Simulation summary

trigonal InGeTe3 (space group P-31m, #162) by r²SCAN+D3(BJ) → unit cell volume (10 atoms) 321.4 Å³, volume per atom 32.14 Å³
rhombohedral Ti2CoCuSb2 (space group R3m, #160) by MACE-MPA-0 (machine-learned potential) → unit cell volume (hexagonal axes, 18 atoms) 315.7 Å³